Within r2SCAN+rVV10, Cu2S [P2_1, no. 4] is found to have a magnetic moment of 0.00 μB/formula unit.